{"compound": "Cs2GeI4", "space_group": "I4/mmm", "method": "r2SCAN+SOC", "calculated band gap Eg [eV]": 1.02}
{"compound": "ordered Mg0.25Hg0.75Se", "space_group": "I-42m", "method": "r2SCAN + spin-orbit coupling", "remark": "The undoped crystal's own electrons and holes change the coefficient by 10 μV/K or more up to 10¹⁹ per cm³ at 600 K and up to 10²⁰ at 900 K, and the second set's often at heavier doping and lower temperature too. Those values, of which some even have their sign reversed, hang on the gap, and on giving electrons and holes the same relaxation time. r2SCAN usually makes a gap too narrow. HSE06 gives these bands a gap of 0.69 eV", "Sa (undoped, 300 K) [μV K⁻¹]": -341, "Sa (undoped, 600 K) [μV K⁻¹]": -173, "Sa (undoped, 900 K) [μV K⁻¹]": -124, "intrinsic Scc(300 K) [μV K⁻¹]": -337, "intrinsic Scc(600 K) [μV K⁻¹]": -170, "intrinsic Scc(900 K) [μV K⁻¹]": -121}